Simulation summary

crystal  space group  theory  result
Pd4Sr2Si3  Cmce  r²SCAN  bare plasma frequency ωpl 3.38 eV; vF,rms 4.09 ×10⁵ m/s; product of electrical resistivity ρ and carrier mean free path λ 19.8 ×10⁻¹⁶ Ω m²; minimum plasma energy ħω_p 3.26 eV; Drude plasma energy (maximum over directions) 3.54 eV; product of resistivity and electron mean free path along the most favourable axis 18.3 ×10⁻¹⁶ Ω m²
PtSr2Ge2  C2/m  r²SCAN  interband contribution to ε2 at 0.5 eV 44; interband contribution to ε2 at 0.75 eV 30; interband contribution to ε2 at 1 eV 17; interband contribution to ε2 at 1.25 eV 16; interband contribution to ε2 at 1.5 eV 11; interband contribution to ε2 at 2 eV 13